formula & symmetry & theory & remark & result \\
\hline
Pb$_{3}$C$_{2}$Sn & C222$_{1}$, #20 & PET-OMat-S (machine-learned potential) & - & cell volume V (24 atoms) 606.7 Å³ \\
ScWRu$_{2}$ intermetallic & P4/mmm, #123 & r2SCAN meta-GGA & - & cell volume V (4 atoms) 61.68 Å³; volume per atom 15.42 Å³ \\
WMoGe2Si2 & Amm2 & DFT (PBE) & - & cell volume V 174.2 Å³; number of atoms in the cell 12 \\
HfTiSi$_{2}$O$_{8}$ & P1, #1 & DFT (PBE) & doubtful & cell volume V (12 atoms) 234.7 Å³; volume per atom 19.56 Å³ \\